DFT results

When Cs₂AgMnCl₅ (Cmc2₁) is calculated with r2SCAN+U+rVV10, the V/N is 30.0 Å3/atom.
We ran r2SCAN+U on YCoTeO₆ (P3̄1c) and found that its averaged Y self-IFC is 183 N/m, its averaged Co self-IFC is 516 N/m, its averaged Te self-IFC is 750 N/m and its averaged O self-IFC is 253 N/m.
We ran DFT (r2SCAN) on Cu15O12(AsO4)2 (P1) and found that its K0 is 123 GPa.
When SrY3Mg4 (P4/mmm) is calculated with DFT (r2SCAN), the μ_0M_s is 0.014 T and the spin polarization at the Fermi level is -11 %.
We ran DFT (r2SCAN) on La₂LuSi₂ (P4/mbm) and found that its dNN(Si–Si) is 2.47 Å, its nearest-neighbour bond length d(Lu–Si) is 3.05 Å and its nearest-neighbour bond length d(La–Si) is 3.19 Å.
We ran hybrid DFT (HSE06) on the (100) surface plane of CsRb₄I₅ (Immm) (t_film = 7.8 Å) and found that its calculated electronic band gap is 4.10 eV.
We ran r2SCAN+rVV10 on SrCa₃Te₄ (Cmmm) (T/K = 300) and found that its percentage ratio of third-order to harmonic forces under classical thermal sampling is 20, its Γ_4ph as a percentage of Γ_total for heat-carrying phonons is 10 and its percentage contribution of tunneling to thermal conductivity is 2.
We ran r2SCAN+rVV10 on C₁₂H₁₃N₃S (P1̄) and found that its 2p orbital population per C atom (occupied states) is 2.8, its C 2p-band center vs. VBM (occupied states) is -5.29 eV, its 1s orbital population per H atom (occupied states) is 0.6, its H 1s-band center vs. VBM (occupied states) is -6.00 eV, its 2p orbital population per N atom (occupied states) is 3.0 and its N 2p-band center vs. VBM (occupied states) is -4.76 eV.
When Ag(111)/monolayer Sb₂Te₃ is calculated with r2SCAN+rVV10, the unrelaxed separation energy per unit area is 0.833 J m⁻², the interfacial separation d_int is 2.64 Å, the contact work function is 4.60 eV and the ΔE_vac on adding the sheet is -0.355 eV.
When K₂Pb(CO₃)₂ (R3̄m) is calculated with r2SCAN shifted to the HSE06 gap, the ordinary-ray index of refraction at a wavelength of 589 nm is 1.81 and the refractive index nc at 589 nm is 1.64.
We ran r2SCAN+rVV10 on SrCaSb (I4/mmm) (T/K = 600) and found that its lattice thermal conductivity κL in the a direction is 2.4 W/mK, its lattice thermal conductivity along the b axis is 2.4 W/mK and its lattice thermal conductivity along the c axis is 1.4 W/mK.
We ran DFT (PBEsol) on the (001) surface plane of YCoGe₂ (Cmcm) (t_film = 4.1 Å) and found that its average nearest-neighbour interatomic distance is 2.474 Å, its height difference between the highest and lowest nuclei in the film is 2.878 Å and its minimum interatomic distance is 2.290 Å.
When AgNbO3 (R3c) is calculated with r2SCAN+rVV10, the E_form is -2.13 eV per atom.
We ran DFT (r2SCAN) on HfTi₂Fe₉ (R3̄m) and found that its log-log slope of magnetic moment versus volume is 0.92 and its hydrostatic bulk modulus is 159 GPa.
We ran rVV10 on a sheet of WMoS3Se (Pmn21) (3 layers) and found that its cleavage energy is 0.50 J m⁻².
When Sc₃AsTe₃ (P2₁/m) is calculated with r2SCAN+rVV10, with independent particles, the thin-film extinction coefficient (k) at λ = 365 nm is 1.65 and the film refractive index at 365 nm is 2.88.
We ran r2SCAN+rVV10 on melt-quenched amorphous Zr24.7Al6.6Hf5.4La1.9O38N23.3 (remark: a learned potential made the glass) and found that its electronic dielectric constant is 5.44 and its static relative permittivity is 23.5.
We ran r2SCAN+rVV10 shifted to the HSE06 gap on C₁₄H₁₁N₅ (P1̄) and found that its refractive index in the long-wavelength limit is 1.87, its high-frequency dielectric constant is 3.49, its real refractive index (589 nm) is 1.95, its long-wavelength birefringence is 0.458, its birefringence at 589 nm is 0.556 and its Abbe's number is 14.
When V_{F} in ZnPtF₆ (R3̄) (growth conditions most conducive to defect formation) is calculated with r2SCAN with HSE06 band edges, the defect formation energy at mid-gap is 1.53 eV.
When Cᵢ (q = 0) in Hf₃C₂Sb (P6₃/mmc) (relative to the pure elements, supercell of 36 atoms) is calculated with optB88-vdW (remark: doubtful: it includes the strain energy of another functional's geometry), the formation energy is 2.26 eV.
When La2NiSn3 (Cm) is calculated with DFT (r2SCAN), the 46 component of the elastic stiffness tensor in Voigt notation is -8.1 GPa.
When Sr₂YAgF₈ (I4/mmm) is calculated with DFT (PBEsol) (remark: without LO-TO splitting), the top zone-centre optical mode is 415 cm^-1.
When SnSbS2Br (P21/m) is calculated with r2SCAN + spin-orbit coupling, the spin-orbit-induced spin splitting in the valence band is 0.00 meV, the valence-band spin-splitting strength αv is 0.00 eV Å, the spin-orbit-induced spin splitting in the conduction band is 0.00 meV and the k-linear conduction-band spin-splitting coefficient is 0.00 eV Å.
When HfNb6Sn6 (P6/mmm) is calculated with DFT (r2SCAN), the ρλ product along the least favorable axis is 28.0 ×10⁻¹⁶ Ω m².
When Sr₂Pd₅In₃ (Ibam) is calculated with DFT (r2SCAN), the plasma frequency ωp is 2.95 eV, the vF,rms is 4.18 ×10⁵ m/s, the bulk resistivity × electron mean free path is 26.3 ×10⁻¹⁶ Ω m², the smallest principal plasma frequency is 2.63 eV, the maximum plasma frequency is 3.41 eV and the product of resistivity and electron mean free path along the most favourable axis is 22.3 ×10⁻¹⁶ Ω m².
We ran r2SCAN+D4 on Mg2SiTe4 (I-42m) (remark: doubtful) and found that its hole eff. mass (directional harmonic avg.) is 0.938 mₑ.
When KVI₄ (P1̄) is calculated with r2SCAN+U+rVV10, the V/N is 38.0 Å3/atom.
When AsOF (Cc) is calculated with r2SCAN+rVV10, the me* is 0.93 mₑ.
When Mn(SO₄)(OH)·2H₂O (P2₁/c) is calculated with hybrid DFT (HSE06), the calculated smallest direct band-gap energy Eg,dir is 2.66 eV.
We ran DFT (r2SCAN) on NbW₂Fe₉ (R3̄m) and found that its absolute value of the spin moment μS at the Nb site (SOC included) is 0.56 Bohr magnetons and its net spin moment with SOC is 20.82 μB per formula unit.
When In₂Ga₃P₃As₂ (R3m) is calculated with PET-OMAD-S (machine-learned potential), the E_form is -0.26 eV per atom.
When Rb₂AgTaS₄ (Fddd) is calculated with r2SCAN and r2SCAN+rVV10, the static dielectric constant κ is 6.5.